Cd(BF4)I (C2/m, monoclinic) was studied in r²SCAN+rVV10, where its cell volume V equals 518.3 Å³, its number of formula units Z equals 4 and its volume per atom equals 18.51 Å³.
ordered NiSi0.25Ge0.75 (Cm, monoclinic) was studied in PET-OMat-S (machine-learned potential), where its cell volume V equals 213.2 Å³, its number of atoms in the cell equals 16 and its volume per atom equals 13.33 Å³.
Within r²SCAN+SOC, copper tantalum germanide (CuTaGe) (I4/mmm, tetragonal) is found to have a cell volume V (12 atoms) of 175.1 Å³.
Within SevenNet-l3i5 (machine-learned potential), VRuCo2 intermetallic (P4/mmm, tetragonal) is found to have a cell volume V (4 atoms) of 47.81 Å³.